Computed values

CsCaPSe4 (space group P21/m) by r²SCAN+rVV10 shifted to the HSE06 gap => RI (long-wavelength limit) 2.22, ε_inf 4.95, optical constant n at 589 nm 2.34, birefringence in the long-wavelength limit 0.087, birefringence (λ = 589 nm) 0.122, energy at which direct absorption first reaches 1 per micrometre 2.98 eV
monoclinic C3H4KN7O (space group P21) by r²SCAN+rVV10 shifted to the HSE06 gap => RI (long-wavelength limit) 1.71, ε_inf 2.94, optical constant n at 589 nm 1.74, birefringence in the long-wavelength limit 0.375, birefringence (λ = 589 nm) 0.411, reciprocal dispersive power 33
monoclinic K3Sr2PaTe6 (space group C2/m) by r²SCAN+rVV10 shifted to the HSE06 gap => RI (long-wavelength limit) 2.33, ε_inf 5.41, optical constant n at 589 nm 2.60, birefringence in the long-wavelength limit 0.081, birefringence (λ = 589 nm) 0.144, energy at which direct absorption first reaches 1 per micrometre 2.55 eV
orthorhombic BaMg2O3 (space group Immm) by r²SCAN shifted to the HSE06 gap => RI (long-wavelength limit) 1.83, ε_inf 3.35, optical constant n at 589 nm 1.86, birefringence in the long-wavelength limit 0.034, birefringence (λ = 589 nm) 0.037, reciprocal dispersive power 43
tetragonal Tl3InAt4 (space group I4/mmm) by r²SCAN shifted to the HSE06 gap + SOC => RI (long-wavelength limit) 3.02, ε_inf 9.11, optical constant n at 589 nm 3.79, birefringence in the long-wavelength limit 0.009, birefringence (λ = 589 nm) 0.013, energy at which direct absorption first reaches 1 per micrometre 1.14 eV
rhombohedral MgNpCl6 (space group R-3) by r²SCAN+rVV10 shifted to the HSE06 gap => RI (long-wavelength limit) 1.84, ε_inf 3.39, optical constant n at 589 nm 1.88, birefringence in the long-wavelength limit 0.010, birefringence (λ = 589 nm) 0.013, reciprocal dispersive power 27
monoclinic Sb4Te3Se3 (space group Cm) by r²SCAN+rVV10 shifted to the HSE06 gap => RI (long-wavelength limit) 5.46, ε_inf 29.9, optical constant n at 589 nm 5.33, birefringence in the long-wavelength limit 0.572, birefringence (λ = 589 nm) 1.640, energy at which direct absorption first reaches 1 per micrometre 0.59 eV
hexagonal Sr4OBr6 (space group P63mc) by r²SCAN+rVV10 shifted to the HSE06 gap => RI (long-wavelength limit) 1.84, ε_inf 3.37, optical constant n at 589 nm 1.87, birefringence in the long-wavelength limit 0.007, birefringence (λ = 589 nm) 0.007, reciprocal dispersive power 37
monoclinic BaLaAgTe3 (space group P21/m) by r²SCAN+rVV10 shifted to the HSE06 gap => RI (long-wavelength limit) 2.70, ε_inf 7.30, optical constant n at 589 nm 3.08, birefringence in the long-wavelength limit 0.059, birefringence (λ = 589 nm) 0.097, energy at which direct absorption first reaches 1 per micrometre 2.16 eV
rhombohedral Bi2MgMnO6 (space group R3) by r²SCAN+U shifted to the HSE06 gap => RI (long-wavelength limit) 2.47, ε_inf 6.10, optical constant n at 589 nm 2.60, birefringence in the long-wavelength limit 0.057, birefringence (λ = 589 nm) 0.076, reciprocal dispersive power 14
Ba2Cu(PO4)2 (space group C2/m) by r²SCAN shifted to the HSE06 gap => RI (long-wavelength limit) 1.63, ε_inf 2.67, optical constant n at 589 nm 1.65, birefringence in the long-wavelength limit 0.069, birefringence (λ = 589 nm) 0.085, reciprocal dispersive power 44
cubic MnNbF6 (space group Fm-3m) by r²SCAN+U shifted to the HSE06 gap => RI (long-wavelength limit) 1.46, ε_inf 2.15, optical constant n at 589 nm 1.48, energy at which direct absorption first reaches 1 per micrometre 5.09 eV, theoretical optical absorption onset relative to Eg 2.83 eV, energy at which direct absorption first reaches 10 per micrometre 5.14 eV
Ba8Al10O5(BO3)12 (space group P-1) by r²SCAN shifted to the HSE06 gap => RI (long-wavelength limit) 1.64, ε_inf 2.70, optical constant n at 589 nm 1.66, birefringence in the long-wavelength limit 0.042, birefringence (λ = 589 nm) 0.044, reciprocal dispersive power 68
monoclinic KTlGeS3 (space group C2/m) by r²SCAN+rVV10 shifted to the HSE06 gap => RI (long-wavelength limit) 2.32, ε_inf 5.37, optical constant n at 589 nm 2.47, birefringence in the long-wavelength limit 0.159, birefringence (λ = 589 nm) 0.188, energy at which direct absorption first reaches 1 per micrometre 2.99 eV
Na3Ga3Te2O12 garnet by r²SCAN shifted to the HSE06 gap => RI (long-wavelength limit) 1.79, ε_inf 3.20, optical constant n at 589 nm 1.82, reciprocal dispersive power 38, energy at which direct absorption first reaches 1 per micrometre 4.57 eV, theoretical optical absorption onset relative to Eg 0.57 eV
NaAgGaF6 (space group P42nm) by r²SCAN shifted to the HSE06 gap => RI (long-wavelength limit) 1.59, ε_inf 2.52, optical constant n at 589 nm 1.66, birefringence in the long-wavelength limit 0.079, birefringence (λ = 589 nm) 0.130, energy at which direct absorption first reaches 1 per micrometre 2.48 eV
orthorhombic In2VBr4 (space group Pbam) by r²SCAN+U+rVV10 shifted to the HSE06 gap => RI (long-wavelength limit) 2.30, ε_inf 5.31, optical constant n at 589 nm 2.49, birefringence in the long-wavelength limit 0.036, birefringence (λ = 589 nm) 0.035, energy at which direct absorption first reaches 1 per micrometre 1.92 eV
CuAu-ordered CuAlS2 by r²SCAN shifted to the HSE06 gap => RI (long-wavelength limit) 2.37, ε_inf 5.61, optical constant n at 589 nm 2.48, birefringence in the long-wavelength limit 0.064, birefringence (λ = 589 nm) 0.075, reciprocal dispersive power 16 [measured: CuAlS2 (chalcopyrite, I-42d): refractive index = 2.4]
orthorhombic La2Te2S (space group Cmc21) by r²SCAN+rVV10 shifted to the HSE06 gap => RI (long-wavelength limit) 2.79, ε_inf 7.76, optical constant n at 589 nm 3.18, birefringence in the long-wavelength limit 0.053, birefringence (λ = 589 nm) 0.080, energy at which direct absorption first reaches 1 per micrometre 2.19 eV
orthorhombic Mn(OH)Cl (space group Pnma) by r²SCAN+U+rVV10 shifted to the HSE06 gap => RI (long-wavelength limit) 1.77, ε_inf 3.14, optical constant n at 589 nm 1.80, birefringence in the long-wavelength limit 0.020, birefringence (λ = 589 nm) 0.024, reciprocal dispersive power 44
rhombohedral CaMoF6 (space group R-3) by r²SCAN+U shifted to the HSE06 gap => RI (long-wavelength limit) 1.51, ε_inf 2.27, optical constant n at 589 nm 1.53, birefringence in the long-wavelength limit 0.013, birefringence (λ = 589 nm) 0.018, energy at which direct absorption first reaches 1 per micrometre 2.40 eV
NiCoP2S6 (space group C2) by r²SCAN+rVV10 shifted to the HSE06 gap => RI (long-wavelength limit) 2.55, ε_inf 6.50, optical constant n at 589 nm 2.70, birefringence in the long-wavelength limit 0.418, birefringence (λ = 589 nm) 0.509, reciprocal dispersive power 12
Al2(HPO3)3·4H2O (space group P21) by r²SCAN shifted to the HSE06 gap => RI (long-wavelength limit) 1.53, ε_inf 2.33, optical constant n at 589 nm 1.54, birefringence in the long-wavelength limit 0.009, birefringence (λ = 589 nm) 0.009, reciprocal dispersive power 80
rhombohedral MnSc2ZrS6 (space group R3) by r²SCAN shifted to the HSE06 gap => RI (long-wavelength limit) 2.76, ε_inf 7.63, optical constant n at 589 nm 3.17, birefringence in the long-wavelength limit 0.031, birefringence (λ = 589 nm) 0.095, energy at which direct absorption first reaches 1 per micrometre 2.40 eV